Simulation summary

With DFT-PBE, we obtain for europium iridium germanide (EuIr2Ge2) (I4/mmm) a total magnetic moment of 6.88 μB per formula unit.